Computed values

Crystal	Symmetry	Theory	Remark	Result	experimental value
iron indium oxide (FeIn2O4)	I41/amd, tetragonal	r²SCAN+U	-	E_above_hull 36 meV atom⁻¹; D_calc 6.38 g/cc	-
francium neptunium fluoride (Fr3NpF7)	Cm, monoclinic	DFT (r2SCAN)	-	E_above_hull 0.0 meV atom⁻¹; D_calc 6.10 g/cc; formation energy per atom including spin-orbit coupling -3.448 eV atom⁻¹	-
lanthanum copper ruthenium oxide (La2CuRuO6)	P-1, triclinic	r²SCAN+U	-	E_above_hull 34 meV atom⁻¹; D_calc 7.15 g/cc	-
C17H15ClN2O5	P-1	r²SCAN+rVV10	-	E_above_hull 360 meV atom⁻¹; cohesion energy 4.95 eV atom⁻¹; D_calc 1.56 g/cc	-
C5H7N3O3	P21/c	r²SCAN+rVV10	-	E_above_hull 405 meV atom⁻¹; cohesion energy 4.52 eV atom⁻¹; D_calc 1.63 g/cc	-
calcium plutonium oxide (CaPuO4)	R-3m, rhombohedral	DFT (r2SCAN)	-	E_above_hull 0.0 meV atom⁻¹; cohesion energy 5.76 eV atom⁻¹; D_calc 7.66 g/cc; formation energy per atom including spin-orbit coupling -3.055 eV atom⁻¹	-
cesium copper iridium fluoride (Cs2Cu3IrF12)	R-3m, rhombohedral	DFT (r2SCAN)	-	E_above_hull 0.0 meV atom⁻¹; cohesion energy 3.85 eV atom⁻¹; D_calc 5.02 g/cc; formation energy per atom including spin-orbit coupling -2.154 eV atom⁻¹	-
PbCu2F6	C2/m	r²SCAN+U	-	E_above_hull 26 meV atom⁻¹; D_calc 5.71 g/cc; formation energy per atom including spin-orbit coupling -2.049 eV atom⁻¹	-
CsRu(AsO4)2	P-3, trigonal	DFT (r2SCAN)	-	E_above_hull 23 meV atom⁻¹; cohesion energy 4.31 eV atom⁻¹; D_calc 4.24 g/cc	-
rubidium lithium neptunium sulfide (Rb2LiNp3S8)	P1, triclinic	r²SCAN+rVV10	-	E_above_hull 89 meV atom⁻¹; cohesion energy 4.69 eV atom⁻¹; D_calc 4.50 g/cc; formation energy per atom including spin-orbit coupling -1.648 eV atom⁻¹	-
potassium tantalum fluoride (K2TaF7)	Pnma, orthorhombic	DFT (r2SCAN)	-	E_above_hull 12 meV atom⁻¹; cohesion energy 5.04 eV atom⁻¹; D_calc 4.07 g/cc; formation energy per atom including spin-orbit coupling -3.458 eV atom⁻¹	-
potassium yttrium chromium chloride (KYCrCl6)	C2/c, monoclinic	r²SCAN+U+rVV10	-	E_above_hull 33 meV atom⁻¹; D_calc 2.53 g/cc	-
cesium telluride (Cs2Te5)	Cmcm, orthorhombic	r²SCAN+rVV10	-	E_above_hull 0.0 meV atom⁻¹; cohesion energy 2.70 eV atom⁻¹; D_calc 5.14 g/cc; formation energy per atom including spin-orbit coupling -0.684 eV atom⁻¹	-
sodium strontium neptunium chloride (Na2SrNpCl8)	P2/m, monoclinic	r²SCAN+rVV10	-	E_above_hull 57 meV atom⁻¹; cohesion energy 3.95 eV atom⁻¹; D_calc 3.17 g/cc; formation energy per atom including spin-orbit coupling -2.317 eV atom⁻¹	-
strontium gold antimonide (Sr8AuSb5)	I-4, tetragonal	r²SCAN+rVV10	-	E_above_hull 0.0 meV atom⁻¹; cohesion energy 3.59 eV atom⁻¹; D_calc 5.14 g/cc; formation energy per atom including spin-orbit coupling -1.198 eV atom⁻¹	-
Sb2(SO4)3	R-3, rhombohedral	DFT (r2SCAN)	-	E_above_hull 21 meV atom⁻¹; cohesion energy 4.19 eV atom⁻¹; D_calc 3.30 g/cc; formation energy per atom including spin-orbit coupling -1.356 eV atom⁻¹	Sb2(SO4)3 (P21/c): formation enthalpy -2402.5 kJ/mol (298 K)
protactinium uranium oxide (PaU2O8)	Pmma, orthorhombic	DFT (r2SCAN)	-	E_above_hull 0.0 meV atom⁻¹; cohesion energy 7.17 eV atom⁻¹; D_calc 8.13 g/cc; formation energy per atom including spin-orbit coupling -3.580 eV atom⁻¹	-
C9H13N3O5	P21	r²SCAN+rVV10	-	E_above_hull 297 meV atom⁻¹; cohesion energy 4.60 eV atom⁻¹; D_calc 1.66 g/cc	-
CsAg2Br2F	P21/m	r²SCAN+rVV10	-	E_above_hull 35 meV atom⁻¹; cohesion energy 3.06 eV atom⁻¹; D_calc 5.82 g/cc	-
potassium mercury rhenium chloride (K2HgReCl8)	P2/m, monoclinic	r²SCAN+rVV10	-	E_above_hull 78 meV atom⁻¹; cohesion energy 3.12 eV atom⁻¹; D_calc 3.54 g/cc; formation energy per atom including spin-orbit coupling -1.352 eV atom⁻¹	-
Ba2NiCl6	P21/c	r²SCAN+U+rVV10	-	E_above_hull 11 meV atom⁻¹; D_calc 3.83 g/cc	-
Dy(IO3)3	P21/c, monoclinic	DFT (r2SCAN)	4f levels left out	E_above_hull 0.0 meV atom⁻¹; D_calc 5.78 g/cc; formation energy per atom including spin-orbit coupling -1.056 eV atom⁻¹	Dy(IO3)3 (phase not stated): density 5.86 g/cm³ (calculated X-ray density), formation enthalpy -329 kcal/mol (298 K)
Ba3Ga2N4	C2/c	DFT (r2SCAN)	-	E_above_hull 65 meV atom⁻¹; cohesion energy 4.09 eV atom⁻¹; D_calc 6.24 g/cc	Ba3Ga2N4 (orthorhombic, Pnna): density 6.148 g/cm³ (calculated from X-ray cell)
rubidium aluminum selenide (Rb3AlSe3)	C2/m, monoclinic	r²SCAN+rVV10	-	E_above_hull 0.0 meV atom⁻¹; cohesion energy 3.44 eV atom⁻¹; D_calc 3.58 g/cc	-